DFT results

Rb2GdF6 (rubidium gadolinium fluoride) [P-62m] was studied in r2SCAN meta-GGA, where its formation energy from the elements equals -3.26 eV atom⁻¹.
Within MACE-MPA-0 (machine-learned potential), Sc2Fe17 [R-3m] is found to have a compression modulus of 102 GPa.
the V-Cr-Pd compound VCrPd4 [P4/mmm] was studied in r2SCAN meta-GGA, where its average net Bader charge per V atom equals 1.07 e, its average net Bader charge per Cr atom equals 0.86 e and its average net Bader charge per Pd atom equals -0.48 e.
Within r²SCAN with HSE06 band edges, a vacancy on the O sublattice (VO) in inverse spinel MgGa2O4 [P4122] (8d: 0.01, 0.26, 0.75) (remark: further charges may be stable) is found to have a charge-state transition level (2+/1+) referenced to the VBM of 2.81 eV, a charge-state transition level (2+/1+) under the CBM of 1.94 eV, a charge-state transition level (1+/0) referenced to the VBM of 2.89 eV and a donor ionization energy (1+/0) of 1.87 eV.
As on P's site in ZnSnP14 [Pnma] (site 8d at 0.14 0.05 0.12, in the growth that favours it most) was studied in r²SCAN with HSE06 band edges, where its E_form (EF at midgap) equals 0.10 eV.
Within r2SCAN meta-GGA, VWB3 (vanadium tungsten boride) [Cmcm] is found to have a shear modulus G of 229 GPa, a tensile modulus of 556 GPa, a transverse contraction ratio of 0.21, a ρ of 10 g/cm^3, a hydrostatic bulk modulus of 322 GPa and a universal anisotropic index of 0.09.
zircon-type YAsO4 was studied in r2SCAN meta-GGA, where its average net Bader charge per Y atom equals 2.34 e, its average net Bader charge per As atom equals 2.85 e and its average net Bader charge per O atom equals -1.30 e.
SrFe2O4 [P21/c] was studied in r2SCAN meta-GGA, where its magnetic moment per atom equals 0.00 μ_B/atom.
ordered Ba0.125Sr0.625Ca0.25 [Pbam] was studied in r2SCAN meta-GGA, where its compression modulus equals 12 GPa.
Within r2SCAN meta-GGA, Hf2Ni2Pd2InAl [P-4m2] is found to have a reflectance trough wavelength of 500 nm and a reflectivity at the dip of 38 %.
Within r2SCAN meta-GGA, La2Ni2I (lanthanum nickel iodide) [C2] is found to have an electrical resistivity of a square nanowire 8 nm wide at 300 K (r2SCAN) of 116.9 μΩ·cm.
Within r²SCAN+rVV10, Fe3O4 (100) (Fd-3m) on Al2O3 (100) (C2/m) is found to have a smallest cross-interface atomic separation of 1.91 angstrom and an interface dipole of -0.33 eV.
Mg4VO5 (magnesium vanadium oxide) [I4/mmm] was studied in r²SCAN+U, where its cell volume per atom equals 9.5 A^3/atom.
Within r2SCAN meta-GGA, ZnScInO4 (zinc scandium indium oxide) [Imma] is found to have a Pugh's ratio B/G of 2.32, a P-wave velocity VP of 6.72 km s⁻¹, a shear sound velocity of 3.52 km s⁻¹, an average acoustic velocity of 3.94 km s⁻¹, a Debye temperature (ΘD) of 508 K and a κL,min of 1.4 W/m-K.
Within r²SCAN+rVV10, AuAlTe2 [Cc] is found to have an energy above the ground-state hull of 44 meV/atom, a cohesive energy Ec of 3.45 eV atom⁻¹, a ρ of 6.64 g/cm^3 and a formation energy per atom including spin-orbit coupling of -0.291 eV atom⁻¹.
CdSiP2 [I-42d] was studied in PET-OMat-S (machine-learned potential), where its cell volume per atom equals 21.7 A^3/atom.
Within r2SCAN meta-GGA, Sc2CrAgC (scandium chromium silver carbide) [P4/mmm] is found to have a saturation magnetisation μ_0M_s of 0.35 T and an electron spin polarisation at εF of 10 %.
Within r2SCAN meta-GGA, the monoclinic Ba2BiSbO6 (001) surface (terminated by a half layer of Bi, with O beneath) is found to have an unoccupied surface-state depth (Ec − Ess) of 0.15 eV and a mean tensile surface stress (τ11 + τ22)/2 of 1.1 N/m.
MnPdO6 (manganese palladium oxide) [P1] was studied in r²SCAN+rVV10, where its compression modulus equals 53 GPa.
C13H19NO4 [P21] was studied in r²SCAN + SOC, where its spin-splitting energy ΔE (VB) equals 0.00 meV and its CB spin splitting equals 0.00 meV.
Within r²SCAN+rVV10, Ag1 B1 Se2 [C2/c] (remark: has imaginary modes; without LO-TO splitting) is found to have a highest-frequency Γ mode without LO–TO splitting of 706 cm-1.
amorphous germanium-arsenic-selenium-sulfur (5 at.% Ge, 49 at.% As, 36.8 at.% Se and 9.2 at.% S) was studied in a learned potential, where its mass density equals 4.080 g/cm^3, its number density equals 33.955 atoms/nm³ and its average number of nearest neighbors per atom equals 2.601.
Al3 As1 N2 [P3m1] was studied in PET-OMAD-S (machine-learned potential), where its wavenumber of the lowest-lying optical phonon at the Brillouin zone centre (negative if imaginary) equals 106.6 cm-1.
Within r2SCAN meta-GGA, AlTi4N3 MAX phase is found to have a plasma energy ħω_p along a of 1.6 eV and a c-axis plasma frequency of 1.7 eV.